crystal & symmetry & system & method & result \\
\hline
TlLaSeS & R3m & - & r2SCAN+rVV10 & energy above the ground-state hull 23 meV per atom; E$_{coh}$ 4.78 eV per atom; ρ 6.23 g/cm^3; formation energy E$_f$ calculated with spin–orbit coupling (SOC) -1.653 eV per atom \\
ZnAlAsS & R3m & +2% biaxial strain in the (10-10) plane & PBEsol & lowest ω$_{opt}$(Γ) (< 0 if imaginary) 70.84 cm-1 \\
RbSmP$_4$O$_{12}$ & C2/c & at 300 K & r²SCAN & size of cubic forces relative to harmonic forces in per cent for classical thermal motion 13; Γ$_{4ph}$ as a percentage of Γ$_{total}$ for heat-carrying phonons 16; percentage contribution of tunneling to thermal conductivity 25 \\
lanthanum platinum antimonide (La$_2$Pt$_8$Sb) & Amm2 & - & r²SCAN & La 5d contribution to N(E$_F$) in states per eV per La atom 0.31; La 4f contribution to N(E$_F$) in states per eV per La atom 0.045; Pt 5d contribution to N(E$_F$) in states per eV per Pt atom 0.42; Sb 5s contribution to N(E$_F$) in states per eV per Sb atom 0.055; Sb 5p contribution to N(E$_F$) in states per eV per Sb atom 0.30 \\